Crystal; Symmetry; System; Theory; Remark; Result
U2OsAl3; P63/mmc; -; r2SCAN; -; "lattice vibrational entropy at 50 K 25.2 J/(mol K); lattice vibrational entropy at 100 K 70.8 J/(mol K); lattice vibrational entropy at 200 K 145.8 J/(mol K); lattice vibrational entropy at 298 K 198.0 J/(mol K); lattice vibrational entropy at 600 K 298.2 J/(mol K); lattice vibrational entropy at 1000 K 373.2 J/(mol K)"
CrSn(PO4)2; P2_1/m; -; r²SCAN+U; -; "lattice vibrational entropy at 50 K 12 J/(mol K); lattice vibrational entropy at 100 K 48 J/(mol K); lattice vibrational entropy at 200 K 127 J/(mol K); lattice vibrational entropy at 298 K 196 J/(mol K); lattice vibrational entropy at 600 K 358 J/(mol K); lattice vibrational entropy at 1000 K 497 J/(mol K)"
CoPd4Ag; P4/mmm; -; r2SCAN; -; "E_above_hull 13 meV atom⁻¹; cohesive energy (E_coh) 4.03 eV atom⁻¹; total DOS at the Fermi energy 0.76 per eV per atom; Sommerfeld constant without mass enhancement 10.68 mJ/(mol K²); crystal density 11.13 g/cm³"
CoPt4Ni; P4/mmm; +2.25% [100] uniaxial strain, lateral dimensions fixed; PBEsol+DMFT; -; γ 76.20 mJ/(mol K²)
vanadium diselenide (VSe2); Cmce; freestanding sheet, 2-layer; PBEsol+DMFT; -; γ 16.764 mJ/(mol K²)
NbOI3; C2; -; r²SCAN+rVV10; -; "lattice vibrational entropy at 50 K 40.5 J/(mol K); lattice vibrational entropy at 100 K 89.0 J/(mol K); lattice vibrational entropy at 200 K 156.0 J/(mol K); lattice vibrational entropy at 298 K 200.0 J/(mol K); lattice vibrational entropy at 600 K 283.0 J/(mol K); lattice vibrational entropy at 1000 K 345.5 J/(mol K)"
La5Si2Te2; Cmce; -; r²SCAN+rVV10; -; "E_above_hull 29 meV atom⁻¹; cohesive energy (E_coh) 5.20 eV atom⁻¹; total DOS at the Fermi energy 0.51 per eV per atom; Sommerfeld constant without mass enhancement 10.89 mJ/(mol K²); crystal density 6.21 g/cm³; E_form (SOC) -1.223 eV atom⁻¹"
WNbB glass (atomic ratio W:Nb:B = 57:12:31); -; -; r2SCAN; a learned potential made the glass; "D(EF) 0.45 per eV per atom; bare Sommerfeld coefficient 1.3 ×10⁻⁴ k_B/K per atom"
CrP4O12; P-1; -; r²SCAN+U; -; "lattice vibrational entropy at 50 K 19 J/(mol K); lattice vibrational entropy at 100 K 60 J/(mol K); lattice vibrational entropy at 200 K 158 J/(mol K); lattice vibrational entropy at 298 K 248 J/(mol K); lattice vibrational entropy at 600 K 466 J/(mol K); lattice vibrational entropy at 1000 K 660 J/(mol K)"
Cs3CaV2O8; C2/m; -; r2SCAN; -; "E_above_hull 63 meV atom⁻¹; cohesive energy (E_coh) 5.08 eV atom⁻¹; total DOS at the Fermi energy 0.43 per eV per atom; Sommerfeld constant without mass enhancement 14.3 mJ/(mol K²); crystal density 4.07 g/cm³"
Y3Ga2Sn3; Cmcm; -; r2SCAN; -; "E_above_hull 43 meV atom⁻¹; cohesive energy (E_coh) 4.18 eV atom⁻¹; total DOS at the Fermi energy 0.29 per eV per atom; Sommerfeld constant without mass enhancement 5.52 mJ/(mol K²); crystal density 6.57 g/cm³; E_form (SOC) -0.701 eV atom⁻¹"
Li6BeO4; Pmmn; -; r²SCAN, quasi-harmonic to first order, at constant pressure, with the electrons' part, if any; -; Cp(300 K) from r2SCAN 187 J/(mol K)
LiNbO3-type magnesium metastannate (MgSnO3); -; -; PET-OMAD-S (machine-learned potential); -; "frequency of the lowest Γ-point optical mode (negative values denote imaginary frequencies) 185.0 1/cm; direction-averaged CLTE at 300 K 7.887 10⁻⁶/K; Gruneisen gamma at 300 K 1.340; Cp at 300 K 95.70 J/(mol K); third-law entropy at 298.15 K 83.40 J/(mol K)"
Y2Cu7Al12; P-3; -; r2SCAN; -; "E_above_hull 64 meV atom⁻¹; cohesive energy (E_coh) 4.06 eV atom⁻¹; total DOS at the Fermi energy 0.30 per eV per atom; Sommerfeld constant without mass enhancement 14.7 mJ/(mol K²); crystal density 4.70 g/cm³"
Ti2VAu; P4/mmm; -; PBEsol+DMFT; -; γ 13.064 mJ/(mol K²)
Ti5Si2Te; I4/mcm; -; r2SCAN; -; "E_above_hull 0.0 meV atom⁻¹; cohesive energy (E_coh) 5.15 eV atom⁻¹; total DOS at the Fermi energy 0.68 per eV per atom; Sommerfeld constant without mass enhancement 12.80 mJ/(mol K²); crystal density 5.39 g/cm³; E_form (SOC) -0.767 eV atom⁻¹"